Computed values

formula  method  result
P42/mnm RuO2(101) grown on C2/m AlWO4(20-1)  r²SCAN+rVV10  shortest distance across 1.89 Å; interface dipole 0.307 eV
P-3m1 Sc2C(0001) grown on Pm-3m PrB6(111)  r²SCAN+rVV10  shortest distance across 2.36 Å; contact potential 0.0607 eV
P63/mmc YSF(0001) grown on P42/mmc PtS(100)  r²SCAN+rVV10  shortest distance across 2.06 Å
Pm-3m FeNi3(110) grown on Pnma LaYO3(001)  r²SCAN+rVV10  shortest distance across 1.94 Å; interface dipole 1.79 eV
P63/mmc Ti2AlC(0001) grown on F-43m ZnTe(110)  r²SCAN+rVV10  shortest distance across 2.63 Å; interface dipole 0.72 eV
Fm-3m Cu(100) grown on Fm-3m NaCl(100)  r²SCAN+rVV10  shortest distance across 2.83 Å; interface dipole 1.32 eV
P63/mmc Pt2Si3(0001) on F-43m GaSb(110)  r²SCAN+rVV10  shortest distance across 2.46 Å; interface dipole -0.19 eV
Fd-3m LuRh2(100) grown on R-3m MgCN2(01-12)  r²SCAN+rVV10  shortest distance across 2.25 Å; interface dipole -0.0961 eV
P63/mmc Dy(10-11) grown on F-43m InSb(110)  r²SCAN+rVV10  shortest distance across 2.98 Å; interface dipole -0.99 eV
Fm-3m NdS(100) grown on P63/mmc WS2(0001)  r²SCAN+rVV10  shortest distance across 2.95 Å; interface dipole -1.90 eV
Pm-3m Ni3Ge(110) grown on F-43m ErNiSb(110)  r²SCAN+rVV10  shortest distance across 2.43 Å; interface dipole 0.41 eV
Fm-3m NiSi2(110) on Cmcm Ta3N5(001)  r²SCAN+rVV10  shortest distance across 1.80 Å; interface dipole 0.57 eV
P42/mnm TaO2(110) grown on I4/mmm Sr3Ti2O7(001)  r²SCAN+rVV10  shortest distance across 1.83 Å; interface dipole 2.19 eV
P63/mmc Ti(0001) grown on P63mc AlN(10-10)  r²SCAN+rVV10  shortest distance across 1.98 Å; interface dipole 0.910 eV
I4/mmm MoSi2(001) grown on Cmcm HfSi2(010)  r²SCAN+rVV10  shortest distance across 2.49 Å
Pm-3m ZrRh3(100) on P63/mmc CuAlO2(10-10)  r²SCAN+rVV10  shortest distance across 2.11 Å; interface dipole 0.12 eV
P6/mmm YSi2(11-20) grown on I-42d AgInS2(101)  r²SCAN+rVV10  shortest distance across 2.30 Å; interface dipole -1.02 eV
Fm-3m HfC(100) on F-43m ZnTe(110)  r²SCAN+rVV10  shortest distance across 1.99 Å; interface dipole -0.40 eV
Fm-3m Ag(110) grown on F-43m TiCoSb(110), lattice match 3  r²SCAN+rVV10  shortest distance across 2.58 Å; interface dipole -0.00123 eV
Im-3m W(110) on Fm-3m LaN(100)  r²SCAN+rVV10  shortest distance across 1.96 Å; interface dipole 2.85 eV
P63/mmc Ru(10-11) grown on 4H SiC(11-20)  r²SCAN+rVV10  shortest distance across 2.05 Å; interface dipole 0.215 eV
P3221 SiO2(01-11) grown on Fm-3m SrF2(110)  r²SCAN+rVV10  shortest distance across 1.61 Å
Fm-3m LaMg3(111) on Fm-3m HfO2(111)  r²SCAN+rVV10  shortest distance across 2.01 Å
I41md TaAs(001) grown on P63/mmc Mg(10-10), lattice match 3  r²SCAN+rVV10  shortest distance across 2.68 Å; contact potential 0.717 eV
I41/amd Mo2N(101) grown on R-3m B6As(10-11)  r²SCAN+rVV10  shortest distance across 2.15 Å; interface dipole -1.45 eV
Pm-3m YB6(110) grown on Fm-3m LiF(100)  r²SCAN+rVV10  shortest distance across 2.34 Å; interface dipole 1.17 eV
P63mc MoN(11-20) grown on Pnna BiNbO4(010)  r²SCAN+rVV10  shortest distance across 2.08 Å; interface dipole 1.15 eV
I41md NbAs(001) on I-42d AgGaSe2(110)  r²SCAN+rVV10  shortest distance across 2.68 Å
P-31c Ti3O(10-10) grown on Fm-3m BaTe(100)  r²SCAN+rVV10  shortest distance across 2.68 Å; interface dipole 0.501 eV
P4/mmm SrNb4O6(001) grown on P42/mnm MgTa2O6(100)  r²SCAN+rVV10  shortest distance across 1.84 Å; interface dipole -2.94 eV
Pnma SrRuO3(010) grown on Fdd2 Sr3P4(110)  r²SCAN+rVV10  shortest distance across 1.64 Å; interface dipole 1.58 eV
I4/mmm WSi2(001) grown on Cmce P(010)  r²SCAN+rVV10  shortest distance across 2.25 Å; interface dipole -0.10 eV